| Compound | Symmetry | Functional | Result |
|---|---|---|---|
| HfTiRuPtSb2 | Cc | SevenNet-l3i5 (machine-learned potential) | unit-cell volume 495.5 Å³; number of atoms in the cell 24 |
| ordered Mg0.5Zn0.5Se | P4/mmm | SevenNet-0 (machine-learned potential) | unit-cell volume (4 atoms) 81.23 Å³ |
| K2Li2HfSe4 | C2/m | PET-OMAD-S+D3(BJ) (machine-learned potential) | unit-cell volume (18 atoms) 398.0 Å³ |
| Cu2CdPtO4 | C2/m | r2SCAN+rVV10 | unit-cell volume (Z = 2) 211.7 Å³ |
| molybdenum iron boride (Mo2FeB2) | Pbam | DFT-r2SCAN | unit-cell volume (20 atoms) 211.6 Å³ |
| La2Ni2AsP | Amm2 | MACE-MPA-0 (machine-learned potential) | unit-cell volume 240.1 Å³; number of formula units Z 2 |
| eta-uranyl oxide | - | DFT-r2SCAN | unit-cell volume 215.9 Å³; number of atoms in the cell 16 |
| ZnGe2P2 | I4_1/amd | DFT-r2SCAN | unit-cell volume 411.2 Å³; number of atoms in the cell 20; volume per atom 20.56 Å³ |
| Y3Se4 | Pm-3m | r2SCAN+rVV10 | unit-cell volume (7 atoms) 184.5 Å³; volume per atom 26.35 Å³ |
| Al4TeSeS2 | Fmm2 | DFT-PBE | unit-cell volume (32 atoms) 796.7 Å³; volume per atom 24.90 Å³ |
| Sr2Pt3Zn4In | P-4m2 | DFT-r2SCAN | unit-cell volume (Z = 1) 202.8 Å³ |
| double perovskite Ca2AlTaO6 | - | SevenNet-l3i5 (machine-learned potential) | unit-cell volume (Z = 2) 227.9 Å³ |
| AsO2 | Pc | r2SCAN+rVV10 | unit-cell volume 166.4 Å³; number of atoms in the cell 12; volume per atom 13.87 Å³ |
| Sn3Ge3Si2 | Pmm2 | GFN1-xTB (tight binding) | unit-cell volume (8 atoms) 214.2 Å³; volume per atom 26.78 Å³ |
| Ti3Ga | Pm-3n | DFT (LDA) | unit-cell volume 120.9 Å³; number of atoms in the cell 8 |
| ZnThN2 | Pna2_1 | DFT-r2SCAN | unit-cell volume 251.5 Å³; number of formula units Z 4 |